Within r2SCAN+rVV10 and r2SCAN, Ba2Bi2OSr2 in I4/mmm is found to have an effective longitudinal optical phonon frequency of 18 meV.